Within r2SCAN shifted to the HSE06 gap, orthorhombic Mg2SiSe4 [No. 62] is found to have a refractive index na at 589 nm of 2.45, a n (E ∥ b, λ = 589 nm) of 2.44 and a refractive index nc at 589 nm of 2.55.